DFT results

At the PBEsol+D3 level, MgLa₂SiO₆ (R-3, No. 148) shows a conventional cell volume (hexagonal axes, 30 atoms) of 326.1 Å³.